Calculated properties

[r²SCAN] Mg2PtZn (Fm-3m): density of states within about 0.2 eV of the Fermi level = 0.280 states/eV per atom, mean Fermi velocity = 11.54 10⁵ m/s, Drude plasma energy (mean over directions) = 7.912 eV, resistivity times mean free path, ρλ (mean over directions) = 9.437 10⁻¹⁶ Ω m²
[rev-vdW-DF2] Nb5CN4 (P-6m2): density of states within about 0.2 eV of the Fermi level = 0.318 states/eV per atom